DFT results

ZrRhIrSn (space group #119) by r2SCAN → reflectivity at 450 nm 56 %, reflectivity at 550 nm 53 %, reflectivity at 633 nm 53 %, reflectivity at 650 nm 54 %